## Ru2WMg (space group #225)
DFT-r2SCAN results
G-modulus: 127 GPa
elastic modulus (E): 326 GPa
Poisson's ratio ν: 0.28
crystallographic density Dx: 11.7 g/cm3
B: 246 GPa
universal elastic anisotropy index: 0.03

## Sr2Pt (space group C2/m)
r²SCAN+rVV10 results
volume per atom: 35.0 Å³ per atom